DFT results

Pt3RhCo2 (Cmmm) was studied in r²SCAN, where its formation enthalpy equals -0.11 eV per atom.
Within r²SCAN, FePSe (P2_1/c) is found to have a formation enthalpy of -0.27 eV per atom.
Sr2CuO3 (distrontium cuprate) (Immm) was studied in r2SCAN+rVV10 (remark: doubtful: it includes the strain energy of another functional's geometry), where its formation enthalpy equals -2.37 eV per atom.
Within r²SCAN, CrBaS2 (P4/nmm) is found to have a formation enthalpy of -1.66 eV per atom.
Within r²SCAN, pyrochlore Y2Ge2O7 (Fd-3m) is found to have a formation enthalpy of -2.85 eV per atom.
Ta3Ba2RbO10 (P4/mmm) was studied in r²SCAN, where its formation enthalpy equals -3.16 eV per atom.
BiRb7O2 (Cmmm) was studied in r2SCAN+rVV10, where its formation enthalpy equals -0.81 eV per atom.
Within r²SCAN, Zn2Ti3 (I4/mmm) is found to have a formation enthalpy of -0.21 eV per atom.